First-principles data

Q: What does DFT-r2SCAN give for AuNi2Sb2Sn2 (No. 166)?
A: The shear modulus is 29.0 GPa, the Young's modulus is 79.3 GPa, the Poisson ratio is 0.37, the density is 9.32 g/cm³, the hydrostatic bulk modulus is 97.8 GPa and the universal anisotropy index is 1.4.

Task: estimate the DFT-r2SCAN result for BInNi2Rh (No. 123).
Answer: field gradient Vzz (In) 6.08 ×10²¹ V/m², field gradient's asymmetry (In) 0.00, quadrupole coupling size (In) 113 MHz, highest NQR line (In) 18.9 MHz, field gradient Vzz (B) -0.10 ×10²¹ V/m² and field gradient's asymmetry (B) 0.00